Simulation summary

orthorhombic Ta₃Nb₂Al [Cmmm] by r²SCAN => ħω_p (intraband, unscreened) 4.50 eV, smallest principal value of unscreened ħω_p 3.88 eV, lowest plasmon energy 20.85 eV, solar absorptance at zero transmittance 38 %, visible transmittance T_vis at a film thickness of 10 nm 17 %, spectral width of the indefinite-permittivity range 0.00 eV
NbRhPtCu [I-4m2] by r²SCAN => ħω_p (intraband, unscreened) 5.19 eV, smallest principal value of unscreened ħω_p 4.64 eV, lowest plasmon energy 13.14 eV, solar absorptance at zero transmittance 43 %, visible transmittance T_vis at a film thickness of 10 nm 16 %, spectral width of the indefinite-permittivity range 0.00 eV
tetragonal Y₂Pt₄InSi₃ [P4̄m2] by r²SCAN => ħω_p (intraband, unscreened) 4.95 eV, smallest principal value of unscreened ħω_p 4.44 eV, lowest plasmon energy 17.16 eV, LSPR quality factor −ε′/ε″ (λ = 633 nm) 0.15, solar absorptance at zero transmittance 43 %, visible transmittance T_vis at a film thickness of 10 nm 39 %
rhombohedral Sc₂CoZn₃ [R3̄m] by r²SCAN => ħω_p (intraband, unscreened) 4.43 eV, smallest principal value of unscreened ħω_p 3.75 eV, lowest plasmon energy 13.68 eV, LSPR quality factor −ε′/ε″ (λ = 633 nm) 0.43, solar absorptance at zero transmittance 39 %, visible transmittance T_vis at a film thickness of 10 nm 29 %
BaMg2Zn2Ge2 [R-3m] by r²SCAN => ħω_p (intraband, unscreened) 3.62 eV, smallest principal value of unscreened ħω_p 2.68 eV, lowest plasmon energy 11.55 eV, interband absorption edge 0.43 eV, solar absorptance at zero transmittance 48 %, visible transmittance T_vis at a film thickness of 10 nm 20 %
monoclinic SrIr₂Sb₂ [P2₁/m] by r²SCAN => ħω_p (intraband, unscreened) 3.71 eV, smallest principal value of unscreened ħω_p 2.37 eV, lowest plasmon energy 16.34 eV, LSPR quality factor −ε′/ε″ (λ = 633 nm) 0.32, solar absorptance at zero transmittance 43 %, visible transmittance T_vis at a film thickness of 10 nm 35 %
hexagonal Ti₄AuGeN₂ [P6̄m2] by r²SCAN => ħω_p (intraband, unscreened) 3.51 eV, smallest principal value of unscreened ħω_p 1.80 eV, lowest plasmon energy 15.41 eV, solar absorptance at zero transmittance 40 %, visible transmittance T_vis at a film thickness of 10 nm 22 %, spectral width of the indefinite-permittivity range 0.00 eV
TiNi3-type ThPd₃ [P6₃/mmc] by r²SCAN => ħω_p (intraband, unscreened) 3.11 eV, lowest plasmon energy 10.95 eV, solar absorptance at zero transmittance 54 %, visible transmittance T_vis at a film thickness of 10 nm 22 %, spectral width of the indefinite-permittivity range 0.00 eV, mean imaginary part of the interband dielectric function from 800 to 2500 nm 12
monoclinic Mg₈Ir₂Ga [C2/m] by r²SCAN => ħω_p (intraband, unscreened) 3.86 eV, smallest principal value of unscreened ħω_p 3.26 eV, lowest plasmon energy 12.54 eV, LSPR quality factor −ε′/ε″ (λ = 633 nm) 0.37, solar absorptance at zero transmittance 35 %, visible transmittance T_vis at a film thickness of 10 nm 19 %
monoclinic Y₃Ag₂Sn₄ [C2/m] by r²SCAN => ħω_p (intraband, unscreened) 3.01 eV, smallest principal value of unscreened ħω_p 2.44 eV, lowest plasmon energy 13.06 eV, solar absorptance at zero transmittance 48 %, visible transmittance T_vis at a film thickness of 10 nm 22 %, spectral width of the indefinite-permittivity range 0.00 eV
orthorhombic Sc₅HfRu₆ [Immm] by r²SCAN => ħω_p (intraband, unscreened) 6.47 eV, smallest principal value of unscreened ħω_p 6.20 eV, lowest plasmon energy 11.38 eV, solar absorptance at zero transmittance 41 %, visible transmittance T_vis at a film thickness of 10 nm 32 %, spectral width of the indefinite-permittivity range 0.00 eV
hexagonal Hf₃NiAu₂Zn₃ [P6̄2m] by r²SCAN => ħω_p (intraband, unscreened) 3.41 eV, smallest principal value of unscreened ħω_p 1.86 eV, lowest plasmon energy 14.73 eV, solar absorptance at zero transmittance 43 %, visible transmittance T_vis at a film thickness of 10 nm 20 %, spectral width of the indefinite-permittivity range 0.00 eV